Simulation summary

Task: estimate the revPBE result for InGa2P3 [R3].
Answer: average electron effective mass 0.08 m₀

Q: What does PW91 give for cubic BN?
A: The average electron effective mass is 0.39 m₀.

Q: What does optB88-vdW give for Ba3HfTi2O9 [P4/mmm]?
A: The average electron effective mass is 0.67 m₀.

Q: What does GGA-PBE give for NaCl-type SSr?
A: The average electron effective mass is 0.40 m₀.

Q: What does AM05 give for MgZnO2 [P4/mmm] (+2.4% biaxial strain in the (001) plane)?
A: The average electron effective mass is 0.22 m₀.

Task: estimate the GGA-PBEsol result for InAl2Sb3 [P3m1].
Answer: average electron effective mass 0.05 m₀

Task: estimate the LAK result for Li2PdO2 [Immm] (-0.75% uniaxial strain along [010]).
Answer: average electron effective mass 0.95 m₀

Q: What does r²SCAN+rVV10 give for cubic NaTaO3 [Pm-3m]?
A: The average electron effective mass is 0.45 m₀.

Q: What does r²SCAN give for γ-Ge₃N₄ [Fd3̄m, cubic]?
A: The average electron effective mass is 0.42 m₀.

Q: What does r²SCAN give for Al2PAs [P3m1] (-2.4% biaxial strain in the (11-20) plane)?
A: The average electron effective mass is 0.33 m₀.

Task: estimate the GGA-PBEsol result for AgFSrTe [P4/nmm, tetragonal] (on the lattice of BaAgTeF).
Answer: average electron effective mass 0.18 m₀

Task: estimate the GGA-PBEsol result for ClF₃Sr₂ [Pn3̄m, cubic].
Answer: average electron effective mass 0.50 m₀

Q: What does GGA-PBEsol give for BiKMg [P4/nmm, tetragonal]?
A: The average electron effective mass is 0.06 m₀.

Task: estimate the r²SCAN result for 2H-LiNbSe2 [P63/mmc].
Answer: average electron effective mass 0.59 m₀

Task: estimate the GGA-PBE result for Ag₂PbS₂ [P3̄m1, trigonal] (remark: doubtful: the gap is so narrow that the bands may be inverted).
Answer: average electron effective mass 0.14 m₀

Task: estimate the r²SCAN result for cubic Li3Bi [Fm-3m] (-2.25% uniaxial strain along [111], other dimensions held).
Answer: average electron effective mass 0.33 m₀

Task: estimate the r²SCAN+rVV10 result for Cl₉Cs₃GeMn₂ [R3m, rhombohedral].
Answer: average electron effective mass 7.21 m₀

Q: What does r²SCAN give for N₃NaSi₂ [Cmc2₁, orthorhombic]?
A: The average electron effective mass is 0.42 m₀.

Task: estimate the AM05 result for S₄SnTi [I4̄, tetragonal] (on the lattice of ZrSnS4).
Answer: average electron effective mass 0.62 m₀

Task: estimate the SCAN result for PbS₂Zn [P4̄m2, tetragonal].
Answer: average electron effective mass 0.36 m₀

Q: What does LAK give for Li₈O₃Se [Pm3̄m, cubic]?
A: The average electron effective mass is 0.61 m₀.

Task: estimate the GLLB-SC result for N₂SiZn [R3m, rhombohedral].
Answer: average electron effective mass 0.26 m₀

Task: estimate the GLLB-SC result for MgSe₂Zn [P3m1, trigonal].
Answer: average electron effective mass 0.17 m₀

Q: What does GGA-PBEsol give for B1 FLi?
A: The average electron effective mass is 0.89 m₀.